r2SCAN gives Ba$_{5}$B$_{4}$TeO$_{14}$ [P4/mnc] (evaluated at temperature T = 300 K) a lattice thermal conductivity κ$_{L}$ of an individual 100 nm crystallite along the a axis of 0.84 W/mK, a phonon thermal conductivity in the b direction inside one 100 nm grain of 0.84 W/mK and a phonon thermal conductivity in the c direction inside one 100 nm grain of 0.70 W/mK.

r2SCAN predicts that the BaLaBS$_{4}$(0 0 1) surface [P2$_{1}$/m] (terminated by Ba over S, from the bulk band edges) has a conduction band minimum below the vacuum level of 1.09 eV.

r2SCAN+rVV10 predicts that amorphous Hf53Y47 oxynitride with 10% N (remark: a learned potential made the glass) has a Cahill minimum lattice thermal conductivity at 300 K of 0.89 W/mK, a high-temperature minimum thermal conductivity (Cahill model) of 0.98 W/mK, a longitudinal acoustic (LA) sound velocity v$_{LA}$ of 4.94 km s⁻¹ and a transverse acoustic velocity of 2.54 km s⁻¹.

r2SCAN gives Sc6IrAg5 [Cmmm] a width of the hyperbolic region of 0.00 eV and a mean imaginary part of the interband dielectric function from 800 to 2500 nm of 19.

SCAN+rVV10 predicts that a slab model of the (110) surface of CrIr$_{4}$ (~8 Å thick ({210} of the parent cubic lattice), outermost Ir replaced by Ni) has a magnetization M of 0.47 μB per atom.

r2SCAN shifted to the HSE06 gap predicts that lithium sulfide (Li$_{2}$S) [Pnma] has a long-wavelength index of refraction of 2.04, an electronic dielectric constant of 4.17, an index of refraction at 589 nm of 2.10, a birefringence in the long-wavelength limit of 0.011, a Δn(589 nm) of 0.014 and an Abbe number (ν$_{d}$) of 24.

r2SCAN gives Zr4RhAg [P4/mmm] a R at λ = 450 nm of 59 %, a R at λ = 550 nm of 59 %, a R at λ = 633 nm of 59 % and a R at λ = 650 nm of 59 %.

Boltzmann equation in r2SCAN, with Ge's mass set to 118.7 gives CdCu2GeS3Se [Cm] (temperature: 300, mass of: Ge, mass: 118.7) a directionally averaged κ$_{L}$ at 300 K from the r2SCAN phonon BTE with one element's mass altered of 4.83 W/mK, a largest eigenvalue of κ$_{lat}$ (r2SCAN, phonon BTE, T = 300 K, one element's mass altered) of 5.57 W/mK, a r2SCAN BTE phonon thermal conductivity κ$_{ph}$ in the direction of poorest heat conduction at 300 K, with one element assigned a different mass of 3.90 W/mK, a lattice thermal conductivity anisotropy κ$_{max}$/κ$_{min}$ at 300 K with one element's mass changed (BTE, r2SCAN) of 1.43, an orientationally averaged lattice thermal conductivity κ$_{l}$ at 300 K with monoisotopic elements and mass substitution on one species (Peierls–Boltzmann equation, r2SCAN) of 4.87 W/mK and a mean relative phonon linewidth at 300 K (BTE, r2SCAN, one element's mass changed) of 3.09 %.